Simulation summary

r2SCAN gives Ga7BN8 (Cm, monoclinic) (at a temperature of 300 K) a κ_lat of 49 W m-1 K-1, a κ_L (isotopically pure) of 52 W m-1 K-1, a κ_L at 100 nm grain size of 18 W m-1 K-1, a lattice thermal diffusivity of 19 mm²/s, a volumetric specific heat at constant volume of 2.64 MJ/(m³ K) and a heat-capacity-weighted anharmonic linewidth-to-frequency ratio in percent of 0.52.
r2SCAN gives Ag2AlBS4 (I-4, tetragonal) (remark: signs depend on the cell's orientation) an ionic contribution to the Pockels coefficient r41 of -0.91 pm/V, an ionic contribution to the Pockels coefficient r63 of -0.69 pm/V, an ionic contribution to the Pockels coefficient r51 of 0.07 pm/V and an ionic contribution to the Pockels coefficient r13 of 0.04 pm/V.
HSE06+SOC gives stannite Cu2ZnGeTe4 a S_undoped(300 K) of -104 uV/K, a S_undoped(600 K) of -69 uV/K and a S_undoped(900 K) of -47 uV/K.
r2SCAN gives BaCuCrAs2 (I-4m2) a magnetization M of 0.60 Bohr magnetons per atom.
a learned potential, on a structure that the potential relaxed and DFT didn't gives Nb2MoIn8 (I4/mmm, tetragonal) an equilibrium volume V_0 from ML force field relaxation only (no DFT relaxation) of 22.90 A^3/atom, a ΔE_f with both energy and relaxation from an ML potential instead of DFT of 0.018 eV per atom and a MLIP energy above competing phases (MLIP-relaxed structure, no DFT relaxation) of 99 meV atom⁻¹.
r2SCAN gives NaZnHSe (R-3m) (remark: without LO-TO splitting) a highest-frequency Γ mode without LO–TO splitting of 1676 1/cm.
HSE06 predicts that holes trapped by the film itself in amorphous Al3O3N (remark: this method failed its lab check in oxides; a learned potential made the glass) has a CTL standard deviation across sites, (+2/+1), relative to E_VBM of 0.56 eV, a CTL standard deviation across sites, (+1/0), relative to E_VBM of 0.38 eV and a CTL standard deviation across sites, (+2/0), relative to E_VBM of 0.41 eV.
r²SCAN+D4 gives Sb4Te (P-3m1) a G of 24 GPa and an elastic modulus (E) of 58 GPa.
r2SCAN predicts that CoPdAu (P4/nmm, tetragonal) has a reflectance at 450 nm of 57 %, a reflectance at 550 nm of 64 %, a reflectance at 633 nm of 69 % and a reflectance at 650 nm of 69 %.
r2SCAN gives Ni7Pt5 (C222) a magnetization M of 0.59 Bohr magnetons per atom.
r²SCAN+SOC gives hole carriers in MgMo2O7 (P21/c, monoclinic) (remark: The holes are so heavy that they may hop rather than move in bands, which the calculation assumes) a maximum power factor divided by relaxation time at 300 K of 4.6 ×10¹⁰ W/(m K² s), a maximum power factor divided by relaxation time at 600 K of 5.3 ×10¹⁰ W/(m K² s) and a maximum power factor divided by relaxation time at 900 K of 5.5 ×10¹⁰ W/(m K² s).
r2SCAN gives cubic perovskite BaNbO3 a λ⟨ω²⟩ (r2SCAN, with any SOC correction) of 474 meV² and an α²F-weighted log-average phonon energy from r2SCAN, including any correction for SOC of 38.2 meV.
HSE06 gives cubic perovskite BaFeO3 a wavenumber of the lowest-lying optical phonon at the Brillouin zone centre (negative if imaginary) of 137.2 1/cm.
r2SCAN predicts that Ru3RhSn8 (P422, tetragonal) has a wavenumber of the lowest-lying optical phonon at the Brillouin zone centre (negative if imaginary) of 44.12 1/cm.
HSE12 predicts that Ta2Se3 (P21/m) has an electronic DOS in a window of about ±0.2 eV centered on the Fermi energy of 0.288 states/eV per atom.
r2SCAN gives AgAu2Al2 (P-1, triclinic) an E_f of -0.25 eV per atom.
r2SCAN predicts that Cs2RbTlF6 (Fm-3m, cubic) has a V_zz at the Cs nucleus of 0.00 ×10²¹ V/m², a V_zz at the Rb nucleus of 0.00 ×10²¹ V/m², a V_zz at the Tl nucleus of 0.00 ×10²¹ V/m², a V_zz at the F nucleus of 8.05 ×10²¹ V/m² and an asymmetry parameter η of the F EFG tensor of 0.00.
HSE06 gives a complex of a lithium atom occupying a gallium lattice site and a lithium atom occupying a gallium lattice site in beta-Ga2O3 (C2/m, monoclinic) (remark: the host may rearrange around Li_Ga–Li_Ga(+1)) a transition level ε(+1/0) measured from the VBM of 1.09 eV and a transition level ε(+1/0) measured down from the CBM of 3.09 eV.
a dielectric-dependent hybrid+SOC gives the interface of Sr0.5Pb0.5Sn0.25Ge0.75O3 with CaHf0.5Sn0.5O3, (001) orientation, at the in-plane lattice constant of KTaO3 a valence band lineup (first layer measured from the second layer) of 1.163 eV, a calculated band gap of the first layer of 1.859 eV and a calculated band gap of the second layer of 6.796 eV.
r2SCAN predicts that the (102) facet of Ti2CoNi (P4/mmm, tetragonal) has a workfunction of 4.06 eV.
PBEsol predicts that LaYO3 (P3m1, trigonal) ((1,1) superlattice) has an average κ_L at 300 K of 4.964 W m-1 K-1, a lattice thermal conductivity perpendicular to the c axis at 300 K of 4.908 W m-1 K-1, a lattice contribution to the c-axis thermal conductivity at 300 K of 5.077 W m-1 K-1 and a mean κ_lat of the monoisotopic crystal at T = 300 K of 4.965 W m-1 K-1.
PBEsol+DMFT at 600 K with a fixed double counting gives Nb2Mn3Be (R-3m, rhombohedral) (double counting: fixed, bands: pbesol, kelvin: 600) a proportion of states on the magnetic ions at the poorer edge of the DMFT band gap, defined as 0 if the gap is absent or set by a broad band of 0.00 %.
r2SCAN gives Ca5Mg4Rh4 (I4/m) a reflectance at 450 nm of 56 %, a reflectance at 550 nm of 57 %, a reflectance at 633 nm of 59 % and a reflectance at 650 nm of 59 %.
PBEsol gives BaPt (P63/mmc) a bulk modulus B_0 of 58 GPa.
r²SCAN+U gives NiScTeO6 (P42nm, tetragonal) a single-crystal elastic constant C11 of 207 GPa, a single-crystal elastic constant C12 of 137 GPa, a single-crystal elastic constant C13 of 129 GPa, a single-crystal elastic constant C33 of 346 GPa, a single-crystal elastic constant C44 of 53.8 GPa and a single-crystal elastic constant C66 of 125 GPa.
HSE06 gives CsBr2 (I4/mmm, tetragonal) a calculated lowest direct bandgap of 2.61 eV and a calculated band gap including spin-orbit coupling of 2.55 eV.
r2SCAN gives CaAl2Si6O16 (P1) a V_zz at the Ca nucleus of 4.49 ×10²¹ V/m², an asymmetry parameter η of the Ca EFG tensor of 0.30, an absolute value of the nuclear quadrupole coupling constant of calcium of 4.43 MHz and a highest Ca NQR frequency of 0.940 MHz.
r²SCAN+U+rVV10 predicts that Na2NiCl5 (P21/m) has a closest Ni–Cl contact distance of 2.21 Å and a closest Na–Cl contact distance of 2.69 Å.
r²SCAN+rVV10 gives C8H4Cl2S8 (C2/m, monoclinic) an absorption cross section per particle volume (C_abs/V) for a small sphere immersed in water, 400 to 700 nm of 2.6 μm²/μm³ and an absorption cross section per particle volume (C_abs/V) for a small sphere immersed in water, 700 to 1350 nm of 9.2 μm²/μm³.
r²SCAN and r²SCAN+rVV10 predicts that Sb2TeS2 (C2/m, monoclinic) has a frequency of the highest polar LO mode of 321 1/cm.
rSCAN gives PdTe (P63mc, hexagonal) (remark: doubtful) a mean magnitude of the group velocity on the Fermi surface of 5.565 10⁵ m/s.
r2SCAN gives MgCdS2 (Pmn21) an E_hull of 89 meV atom⁻¹, a cohesive energy per atom of 3.33 eV per atom and a density ρ of 3.79 g cm⁻³.